First-principles data

Cs2CdGeSe4 (space group C2/c)
functional: r2SCAN+rVV10
density: 4.72 g/cm³
energy above competing phases: -5 meV/atom
cohesive energy: 3.21 eV/atom

triclinic Cu$_2$HgO$_4$ (space group P$\bar{1}$)
functional: DFT (r2SCAN)
density: 7.07 g/cm³
energy above competing phases: 79 meV/atom
cohesive energy: 3.29 eV/atom

tetragonal InAl$_5$ (space group P4/mmm)
functional: DFT (r2SCAN)
density: 3.93 g/cm³

hexagonal La$_2$NiCuAs$_2$ (space group P$\bar{6}$m2)
functional: DFT (r2SCAN)
density: 7.215 g/cm³
mean distance to the nearest neighbour: 2.643 Å
lattice constant a: 4.150 Å
lattice constant c: 8.487 Å
mean distance from La to its 12 nearest neighbours: 3.201 Å

trigonal Bi$_2$FeO$_6$ (space group P321)
functional: DFT (r2SCAN)
density: 8.11 g/cm³
cohesive energy: 4.12 eV/atom

orthorhombic BaHgGe$_2$O$_6$ (space group Pbcn)
functional: DFT (r2SCAN)
density: 5.99 g/cm³
energy above competing phases: 55 meV/atom
cohesive energy: 4.57 eV/atom

glassy Al$_2$O$_3$–P$_2$O$_5$ (79 mol% Al$_2$O$_3$, 21 mol% P$_2$O$_5$)
functional: r2SCAN+rVV10
remark: a learned potential made the glass
density: 2.848 g/cm³
Young's modulus: 109.177 GPa
mean coordination of the cations: 4.368
mean bond length: 1.747 Å
formation energy: -3.018 eV/atom

glassy (ZnO)$_{0.434}$(SnO$_2$)$_{0.361}$(Ga$_2$O$_3$)$_{0.175}$(In$_2$O$_3$)$_{0.03}$
functional: r2SCAN+rVV10
remark: a learned potential made the glass
density: 5.993 g/cm³
Young's modulus: 115.605 GPa
mean coordination of the cations: 4.960
mean bond length: 2.003 Å
formation energy: -1.775 eV/atom

Tl2WO4 (space group P-1)
functional: r2SCAN+U
density: 8.52 g/cm³
energy above competing phases: -30 meV/atom
observed: Tl2WO4 (hexagonal): density = 7.854 g/cm³

Er7Ni2Te2 (space group Imm2)
functional: DFT (r2SCAN)
density: 9.19 g/cm³

orthorhombic Sr$_3$VO$_5$ (space group Pcca)
functional: r2SCAN+U
density: 5.13 g/cm³
energy above competing phases: 0 meV/atom

amorphous Si54P29Ba17 oxide
functional: r2SCAN+rVV10
remark: a learned potential made the glass
density: 2.97 g/cm³

C11H10AgN3O3 (space group P2/c)
functional: r2SCAN+rVV10
density: 2.08 g/cm³

α-magnesium hydride (space group P4$_2$/mnm)
functional: DFT (r2SCAN)
density: 1.45 g/cm³
energy above competing phases: -265 meV/atom
cohesive energy: 2.39 eV/atom
observed: density = 1.45 g/cm³ (tetragonal, 298 K), cohesive energy = 2.27 eV per atom

amorphous Sn58Al21In21 oxide
functional: r2SCAN+rVV10
remark: a learned potential made the glass
density: 6.003 g/cm³
Young's modulus: 128.951 GPa
mean coordination of the cations: 5.550
mean bond length: 2.044 Å
formation energy: -2.022 eV/atom

amorphous Fe66Co20Y14
functional: DFT (r2SCAN)
remark: a learned potential made the glass
density: 7.054 g/cm³
formation energy: 0.080 eV/atom